Simulation summary

Zr2Co3Pt [R-3m]
functional: r2SCAN
real dielectric function ε_1(633 nm): -3.0
imaginary part of the dielectric constant at a wavelength of 633 nm: 27

Mg₄Pt₇Ge₆ [Im-3m, No. 229]
functional: r2SCAN
real dielectric function ε_1(633 nm): 3.1
imaginary part of the dielectric constant at a wavelength of 633 nm: 25

Ca₂Pt₄Ge₃Bi [P-4m2, No. 115]
functional: r2SCAN
real dielectric function ε_1(633 nm): -8.2
imaginary part of the dielectric constant at a wavelength of 633 nm: 12

BaPdAs [I4₁md, No. 109]
functional: r2SCAN+rVV10
real dielectric function ε_1(633 nm): 0.16
imaginary part of the dielectric constant at a wavelength of 633 nm: 9.6

Pd3CuAu [C2/c]
functional: r2SCAN
real dielectric function ε_1(633 nm): -11
imaginary part of the dielectric constant at a wavelength of 633 nm: 18

Ca₂Ni₃CuP₄ [P-4m2, No. 115]
functional: r2SCAN
real dielectric function ε_1(633 nm): -4.9
imaginary part of the dielectric constant at a wavelength of 633 nm: 10

La₂Ir₅Ge₄ [Fmmm, No. 69]
functional: r2SCAN
real dielectric function ε_1(633 nm): 0.15
imaginary part of the dielectric constant at a wavelength of 633 nm: 16

SrMg₂Zn₂Ga₂ [R-3m, No. 166]
functional: r2SCAN
real dielectric function ε_1(633 nm): 9.8
imaginary part of the dielectric constant at a wavelength of 633 nm: 21